First-principles data

Cu2(CH4N2S)(CN)2 (P21) / r2SCAN meta-GGA / distance to the convex hull: 170 meV per atom / cohesive energy: 4.46 eV/atom / ρ_calc: 2.50 g/cc
Cu2Mn2O7 (Fdd2) / r2SCAN+U / distance to the convex hull: 228 meV per atom / ρ_calc: 4.46 g/cc
Tl4Y3BiS8 (R-3m) / r2SCAN+rVV10 / distance to the convex hull: 0.0 meV per atom / cohesive energy: 4.53 eV/atom / ρ_calc: 6.18 g/cc / DFT+SOC formation energy: -1.366 eV/atom
HgTiTeO6 (P-31c) / r2SCAN meta-GGA / distance to the convex hull: 3 meV per atom / cohesive energy: 4.37 eV/atom / ρ_calc: 6.84 g/cc / DFT+SOC formation energy: -1.642 eV/atom
Sr2MgSbAs (Cmc21) / r2SCAN+rVV10 / distance to the convex hull: 5 meV per atom / cohesive energy: 3.52 eV/atom / ρ_calc: 4.22 g/cc / DFT+SOC formation energy: -1.204 eV/atom
BaThF6 (P-1) / r2SCAN meta-GGA / distance to the convex hull: 0.0 meV per atom / cohesive energy: 6.04 eV/atom / ρ_calc: 6.18 g/cc / DFT+SOC formation energy: -4.385 eV/atom [observed: BaThF6 (phase not stated): density = 6.7 g/cm³]
Mg3In2I8 (C2/m) / r2SCAN+rVV10 / distance to the convex hull: 65 meV per atom / cohesive energy: 2.66 eV/atom / ρ_calc: 4.36 g/cc / DFT+SOC formation energy: -0.924 eV/atom
C17H14AuClN2 (P-1) / r2SCAN+rVV10 / distance to the convex hull: 262 meV per atom / cohesive energy: 5.06 eV/atom / ρ_calc: 2.19 g/cc / DFT+SOC formation energy: 0.036 eV/atom
La2IBr5 (Pm) / r2SCAN+rVV10 / distance to the convex hull: 8 meV per atom / cohesive energy: 4.37 eV/atom / ρ_calc: 5.18 g/cc / DFT+SOC formation energy: -2.199 eV/atom
TlBa2Cu2CmO7 (Pmm2) / r2SCAN meta-GGA / distance to the convex hull: 0.0 meV per atom / cohesive energy: 4.90 eV/atom / ρ_calc: 8.39 g/cc / net magnetic moment: 0.00 μB per formula unit / DFT+SOC formation energy: -1.998 eV/atom
RbCeCu2F8 (I422) / r2SCAN+U / distance to the convex hull: 37 meV per atom / ρ_calc: 4.58 g/cc
SrAu2F12 (strontium hexafluoroaurate(V)) (P-4m2) / r2SCAN+rVV10 / distance to the convex hull: 0.0 meV per atom / cohesive energy: 3.05 eV/atom / ρ_calc: 4.90 g/cc / DFT+SOC formation energy: -1.732 eV/atom